monoclinic TaNi$_{5}$ (space group C2/m, no. 12), (11$\bar{2}$) slab, spin-unpolarized by r²SCAN+rVV10 → electron work function 5.01 eV
hexagonal YbHg$_{2}$ (space group P6/mmm, no. 191), (11$\bar{2}$0) slab, 9.7 Å thin film by GAM → electron work function 3.67 eV
hexagonal Y$_{10}$IrAl$_{3}$ (space group P6$_{3}$/mmc, no. 194), (10$\bar{1}$1) slab, top layer Y, then 2 Al by r2SCAN → electron work function 3.26 eV
orthorhombic YPaIr (space group Pnma, no. 62), (101) slab by r2SCAN → electron work function 3.31 eV
HfW4C5 (space group P63/mmc), (10-12) surface by r2SCAN → electron work function 4.86 eV
tetragonal UMn$_{4}$P$_{2}$ (space group P4$_{2}$/mnm, no. 136), (100) slab, 3.5 Å thin film by PBEsol+SOC (remark: doubtful) → electron work function 4.62 eV
HfAu5 (space group C2/m), (110) surface, 14.4 Å film by PBEsol → electron work function 5.15 eV
monoclinic HfNb$_{8}$WC$_{8}$H$_{2}$ (space group Cm, no. 8), (010) slab by r2SCAN → electron work function 3.59 eV
orthorhombic La$_{5}$Ge$_{6}$ (space group Cmmm, no. 65), (131) slab by r2SCAN → electron work function 3.28 eV
NbFe4Ru (space group F-43m), (110) surface, ending in half a plane of Fe over NbFe2Ru by r2SCAN → electron work function 4.06 eV
Zr5AgIn3 (space group P63/mcm), (0001) surface by r2SCAN → electron work function 3.58 eV
CaAgGe2 (space group P21/m), (010) surface, 6.4 Å film by r²SCAN+SOC → electron work function 3.61 eV
trigonal Ta$_{4}$CN (space group P$\bar{3}$m1, no. 164), (01$\bar{1}$2) slab by r2SCAN → electron work function 4.06 eV
tetragonal La$_{4}$YIn$_{5}$ (space group P4/mmm, no. 123), (101) slab, 11.2 Å thin film by HSE06 → electron work function 3.15 eV
tetragonal Ag$_{2}$Al (space group P4/nmm, no. 129), (100) slab, 5.7 Å thin film by WC → electron work function 4.48 eV
orthorhombic YSi (space group Pnma, no. 62), (100) slab, top layer Y, then Si by r2SCAN → electron work function 2.43 eV